Sr3Al2Sn2 in Immm, (100) surface, 11.1 Å film by HSE06 hybrid DFT -> theoretical bandgap 0.00 eV